Calculated properties

r²SCAN run on CaPdIn (space group P-62m, hexagonal) finished: n(Pd 4d) per atom summed over filled states = 9.5, occupied Pd 4d band center relative to the Fermi level = -3.04 eV, n(In 5s) per atom summed over filled states = 1.4, occupied In 5s band center relative to the Fermi level = -5.47 eV, n(In 5p) per atom summed over filled states = 2.4, occupied In 5p band center relative to the Fermi level = -2.33 eV
r²SCAN run on Ca2Ir3PtGe4 (space group P-4m2, tetragonal) finished: n(Ge 4p) per atom summed over filled states = 2.9, occupied Ge 4p band center relative to the Fermi level = -4.16 eV
r²SCAN run on potassium aluminum double tungstate (space group P-3m1, trigonal) finished: n(K 3p) per atom summed over filled states = 6.0, VBM-referenced center of mass of the occupied K 3p partial DOS = -10.78 eV, n(Al 3p) per atom summed over filled states = 0.6, VBM-referenced center of mass of the occupied Al 3p partial DOS = -4.53 eV, n(W 5d) per atom summed over filled states = 3.2, VBM-referenced center of mass of the occupied W 5d partial DOS = -3.57 eV
r²SCAN run on NiPdAs (space group P-62m, hexagonal) finished: n(As 4p) per atom summed over filled states = 3.7, occupied As 4p band center relative to the Fermi level = -5.20 eV
r²SCAN run on Sr10InRu4O20 (space group I4/m) finished: n(O 2p) per atom summed over filled states = 5.1, occupied O 2p band center relative to the Fermi level = -3.72 eV
r2SCAN+rVV10 run on KTlAgCl4 (space group Cmcm, orthorhombic) finished: n(K 3p) per atom summed over filled states = 6.0, occupied K 3p band center relative to the Fermi level = -12.48 eV, n(Tl 6s) per atom summed over filled states = 1.9, occupied Tl 6s band center relative to the Fermi level = -3.51 eV, n(Tl 6p) per atom summed over filled states = 0.7, n(Ag 4d) per atom summed over filled states = 9.5
r²SCAN run on V7Ge (space group Pm-3, cubic) finished: n(V 3d) per atom summed over filled states = 4.0, occupied V 3d band center relative to the Fermi level = -1.49 eV, n(Ge 4s) per atom summed over filled states = 1.4, occupied Ge 4s band center relative to the Fermi level = -9.66 eV, n(Ge 4p) per atom summed over filled states = 3.3, occupied Ge 4p band center relative to the Fermi level = -3.69 eV
r2SCAN+rVV10 run on C8H3ClO3 (space group P-1, triclinic) finished: n(C 2p) per atom summed over filled states = 2.5, VBM-referenced center of mass of the occupied C 2p partial DOS = -4.97 eV, n(H 1s) per atom summed over filled states = 0.7, VBM-referenced center of mass of the occupied H 1s partial DOS = -5.52 eV, n(O 2p) per atom summed over filled states = 4.5, VBM-referenced center of mass of the occupied O 2p partial DOS = -3.83 eV